| Formula | Symmetry | Method | Result |
|---|---|---|---|
| LaPdBi2 | No. 129 | SevenNet-l3i5 (machine-learned potential) | unit-cell volume 222.5 Å³; number of atoms in the cell 8; volume per atom 27.81 Å³ |
| Sr2Ca2Bi2S | No. 139 | r2SCAN | cell volume (Z = 2) 476.1 Å³; volume per atom 34.00 Å³ |